Calculated properties

Within r2SCAN, In6Cu6Zr (Immm) is found to have a colour CIELAB (L*) of 80, a colour CIELAB (a*) of 1, a colour CIELAB (b*) of -5 and a colour CIELAB (C*) of 5.

Sn4IrNi2 (C2/m) was studied in r2SCAN, where its colour CIELAB (L*) equals 77, its colour CIELAB (a*) equals 0.00, its colour CIELAB (b*) equals 4 and its colour CIELAB (C*) equals 4.

Ba3SnN (Pm-3m) was studied in r2SCAN+rVV10, where its colour CIELAB (L*) equals 62, its colour CIELAB (a*) equals 0.00, its colour CIELAB (b*) equals -3 and its colour CIELAB (C*) equals 3.

Within r2SCAN, AgZn4Al7 (P-3m1) is found to have a colour CIELAB (L*) of 93, a colour CIELAB (a*) of 0.00, a colour CIELAB (b*) of -1 and a colour CIELAB (C*) of 1.

Within r2SCAN, Al3CuY (I4mm) is found to have a colour CIELAB (L*) of 81, a colour CIELAB (a*) of 0.00, a colour CIELAB (b*) of 1 and a colour CIELAB (C*) of 1.

Within r2SCAN, BaPtZn2 (R3m) is found to have a colour CIELAB (L*) of 81, a colour CIELAB (a*) of -4, a colour CIELAB (b*) of 15 and a colour CIELAB (C*) of 15.

Within r2SCAN, ordered BaMg2Ge1.5Si0.5 (P-4m2) is found to have a colour CIELAB (L*) of 69, a colour CIELAB (a*) of -3, a colour CIELAB (b*) of -11 and a colour CIELAB (C*) of 11.

ThAg3Br2Cl6 (C2/m) was studied in r2SCAN+rVV10, where its colour CIELAB (L*) equals 37, its colour CIELAB (a*) equals -2, its colour CIELAB (b*) equals -4 and its colour CIELAB (C*) equals 4.

Pd7Sn3 (C2/m) was studied in r2SCAN, where its colour CIELAB (L*) equals 81, its colour CIELAB (a*) equals 1, its colour CIELAB (b*) equals 6 and its colour CIELAB (C*) equals 6.

Within r2SCAN, Co4LaNaP4 (P4/mmm) is found to have a colour CIELAB (L*) of 75, a colour CIELAB (a*) of -2, a colour CIELAB (b*) of 4 and a colour CIELAB (C*) of 4.

Within r2SCAN+rVV10, Sn3Sb2Se6 (P-3) is found to have a colour CIELAB (L*) of 71, a colour CIELAB (a*) of 2, a colour CIELAB (b*) of -3 and a colour CIELAB (C*) of 3.

Sc2SbSe (P-6m2) was studied in r2SCAN, where its colour CIELAB (L*) equals 65, its colour CIELAB (a*) equals 1, its colour CIELAB (b*) equals 2 and its colour CIELAB (C*) equals 3.

Cu3Mg4 (I4/mmm) was studied in r2SCAN, where its colour CIELAB (L*) equals 91, its colour CIELAB (a*) equals -2, its colour CIELAB (b*) equals 1 and its colour CIELAB (C*) equals 2.

Within r2SCAN, LaAgZn (Imm2) is found to have a colour CIELAB (L*) of 84, a colour CIELAB (a*) of -1, a colour CIELAB (b*) of 10 and a colour CIELAB (C*) of 10.

Au2Pd3Mg (Cmmm) was studied in r2SCAN, where its colour CIELAB (L*) equals 81, its colour CIELAB (a*) equals 1, its colour CIELAB (b*) equals 5 and its colour CIELAB (C*) equals 5.

GaCuV2 (Pmmm) was studied in r2SCAN, where its colour CIELAB (L*) equals 79, its colour CIELAB (a*) equals -2, its colour CIELAB (b*) equals -3 and its colour CIELAB (C*) equals 3.